Calculations on plumbous oxide (PbO) (P4/nmm, No. 129) with r2SCAN meta-GGA yield a magnetic moment per formula unit of 0.00 μB.